DFT results

formula & symmetry & functional & cell volume V [Å³] & number of atoms in the cell \\
\hline
Ca3Au3Sn2 & #63 & r²SCAN & 794.6 & 32 \\